compound, space group, system, theory, frequency below which phonons contribute 50% of κ_L [cm⁻¹], frequency below which phonons contribute 90% of κ_L [cm⁻¹]
L12 Fe3Ga, Pm-3m, at 300 K, DFT-r2SCAN, 152, 231